| Crystal | Space group | Method | Result |
|---|---|---|---|
| DyCo12B6 | R-3m | r2SCAN | resistivity times mean free path along worst axis 17.3 ×10⁻¹⁶ Ω m²; spin polarisation of current 54 % |
| ScCu2Si3 | C2/m, monoclinic | r2SCAN | resistivity times mean free path along worst axis 38.5 ×10⁻¹⁶ Ω m² |